Ni$_{3}$Pd in C2/m, (010) slab, 5.2 Å film
functional: PBEsol+DMFT
Sommerfeld coefficient: 143.84 mJ/(mol K²)